Simulation summary

Task: estimate the r2SCAN+U result for Sr2Co2O5 [Pm].
Answer: magnetic moment per formula unit 0.00 μB

Task: estimate the r2SCAN result for YCu3Al2 [Cmmm].
Answer: magnetic moment per formula unit 0.00 μB

Task: estimate the r2SCAN+rVV10 result for Tl3SbO3 [P21/c].
Answer: magnetic moment per formula unit 0.00 μB

Q: What does vdW-DF-cx give for mitrofanovite Pt3Te4?
A: The magnetic moment per formula unit is 0.00 μB.

Task: estimate the r2SCAN+rVV10 result for TlGePS [Pmn21].
Answer: magnetic moment per formula unit 0.00 μB

Q: What does LDA give for Ge2MnSe4 [R-3m] (remark: other calculations of this phase find no net moment)?
A: The magnetic moment per formula unit is 2.82 μB.

Task: estimate the r2SCAN+U+rVV10 result for CrV2Cl6 [P-1].
Answer: magnetic moment per formula unit 0.00 μB

Task: estimate the r2SCAN result for VMnCo3Sn [P3m1].
Answer: magnetic moment per formula unit 7.00 μB